Simulation summary

Compound; Space group; Theory; Spin-orbit split-off energy [eV]; Valence-band spin-splitting energy [meV]; Conduction band spin-splitting energy [meV]
LiSc5S8; F-43m; r²SCAN with spin–orbit coupling; 0.080; 0.00; 0.00
MgCdZn2Te4; I-42m; r²SCAN with spin–orbit coupling; 0.84; 0.00; 0.00